Simulation summary

Calculations on CsCl-type RuGa with LDA yield a unit cell volume of 26.16 Å³ and a number of formula units Z of 1.
Calculations on In3Al2N5 (I-4m2) with PBEsol yield a unit cell volume of 265.8 Å³ and a number of formula units Z of 2.
Calculations on Re2S3Se (No. 156) with PBE+D3(BJ) yield a unit cell volume of 103.9 Å³, a number of formula units Z of 1 and a volume per atom of 17.32 Å³.
With rev-vdW-DF2, we obtain for B6P5N (No. 189) a unit cell volume of 188.5 Å³ and a number of atoms in the cell of 12.
With r2SCAN+rVV10, we obtain for vacancy-ordered double perovskite Rb2PdBr6 (Fm-3m) a unit cell volume (Z = 4) of 1095 Å³.
Calculations on Mn12Os17 (No. 217) with r2SCAN yield a unit cell volume of 776.0 Å³ and a number of formula units Z of 2.
With r2SCAN, we obtain for Sr2MnCu3As4 (No. 115) a unit cell volume (10 atoms) of 191.6 Å³.
Calculations on YbNi4Zn (No. 216) with MACE-MPA-0 (machine-learned potential) yield a unit cell volume (Z = 4) of 319.0 Å³ and a volume per atom of 13.29 Å³.
With r2SCAN+rVV10, we obtain for Mg8Hg3Al2Se12S2 (No. 115) a unit cell volume (Z = 1) of 697.7 Å³.
Calculations on MgSiN2 (No. 160) with PBE+D3 yield a unit cell volume (hexagonal axes, Z = 3) of 132.3 Å³.
Calculations on Ba2SnPbO6 (No. 225) with PET-MAD-S 1.6+D3(BJ) (machine-learned potential) yield a unit cell volume (Z = 4) of 594.8 Å³ and a volume per atom of 14.87 Å³.
With PBEsol, we obtain for HfSn2SiO8 (No. 47) a unit cell volume (24 atoms) of 269.5 Å³.
With MACE-MPA-0 (machine-learned potential), we obtain for Ta2TiSi6 (No. 21) a unit cell volume (Z = 2) of 258.0 Å³.
Calculations on NiPdCu4Si2 (No. 65) with r2SCAN yield a unit cell volume of 190.1 Å³ and a number of formula units Z of 2.
With r2SCAN, we obtain for SrTe3 (No. 113) a unit cell volume of 269.6 Å³, a number of atoms in the cell of 8 and a volume per atom of 33.70 Å³.
Calculations on SrSn2Te3 (P-3m1) with PBEsol yield a unit cell volume (6 atoms) of 197.9 Å³.